First-principles data

crystal, symmetry, theory, net magnetic moment [μB per atom]
In2Au6Co, "C2/m, no. 12", OFR2, 0.2